Computed values

Ba2AuIn2 (C2/m) was studied in r²SCAN, where its Ba 5p orbital occupancy per atom equals 6.0, its centroid of the occupied Ba 5p PDOS (E_F = 0) equals -14.12 eV, its Au 5d orbital occupancy per atom equals 9.7, its centroid of the occupied Au 5d PDOS (E_F = 0) equals -4.57 eV, its In 5s orbital occupancy per atom equals 1.5 and its centroid of the occupied In 5s PDOS (E_F = 0) equals -5.07 eV.
Within PBEsol+D3, ZnInSbTe (R3m) (remark: doubtful: the gap is so narrow that the bands may be crossed or inverted) is found to have a theoretical minimum vertical band gap of 0.103 eV.